Calculated properties

r2SCAN run on ordered YSe0.2S0.8 in C2/m finished: shear modulus = 46.4 GPa, Young's modulus (Y) = 120 GPa, ν = 0.29, mass density = 5.00 g/cm3, bulk modulus of elasticity = 95.3 GPa, universal anisotropy factor AU = 2.6
r2SCAN run on Ti3Ru in Immm finished: shear modulus = 81 GPa, Young's modulus (Y) = 207 GPa